First-principles data

Formula, Symmetry, System, Functional, Remark, Surface energy per unit area [J m⁻²]
GaNi3Si5, "Imm2, #44", "(010) facet, spin polarization neglected", r2SCAN, -, 1.37
ErAsTe, Pnma, "(101) surface, ending in ErTe over Te", r2SCAN, -, 0.67
Rb2NaMnO4, P21/m, "(010) surface, 5.9 Å film", r2SCAN, -, 0.37
La5Sb4Br, Immm, (001) surface, r2SCAN+rVV10, -, 0.83
LaCaSi2, "Cmcm, #63", "(001) facet, slab thickness = 16.4 Å", BLYP, doubtful: it includes the strain energy of another functional's geometry, 0.71
Ti8AlC4, I4/m, (310) surface, r2SCAN, -, 2.21
Ga3Co3O8, "R-3m, #166", (02-21) facet, r2SCAN, -, 1.52
CeSi2, "I4_1/amd, #141", "(110) facet, slab thickness = 7.1 Å", MACE-MPA-0 (machine-learned potential), -, 1.05
NiCs2As2, "Pmma, #51", "(010) facet, spin polarization neglected", r2SCAN, perhaps lowered by a distortion, 0.16
Co2Pt, Pnma, "(100) surface, 10.3 Å film", HSE06, doubtful: it includes the strain energy of another functional's geometry, 1.93
Ti4N5, P-1, (001) surface, r2SCAN, -, 1.28
Bi2Ti, "Fddd, #70", (101) facet, r2SCAN, -, 0.66
Ba4ScHfTa2O12, R-3m, (11-26) surface, r2SCAN, -, 1.38
Cu3TaPo4, "P-43m, #215", (100) facet, r2SCAN, may be polar, 0.46
Sc2Se2O10Te, "P2_1/c, #14", "(001) facet, terminated by O over O, Se and Te", r2SCAN, -, 0.41
V2Tl4O7, "P-3m1, #164", (10-11) facet, r2SCAN, -, 0.27